DFT results

r²SCAN gives La2YAl [P4mm] a ΔE_hull of 48 meV atom⁻¹, a cohesive energy per atom of 4.10 eV per atom, a DOS(E_F) of 0.72 per eV per atom, a band value of the electronic specific heat coefficient of 6.76 mJ/(mol K²) and a volumetric mass density of 5.22 g/cc.
PET-OMAD-S (machine-learned potential) predicts that MgLuYAl [F-43m] has a lowest Γ-point phonon frequency excluding acoustic modes (imaginary reported as negative) of 120.9 cm⁻¹, a mean coefficient of linear thermal expansion at room temperature of 13.18 ppm/°C, a thermodynamic Grüneisen parameter γ_th at room temperature of 1.341, an isobaric heat capacity at room temperature of 95.76 J/(mol K) and a 298.15 K entropy of 143.92 J/(mol K).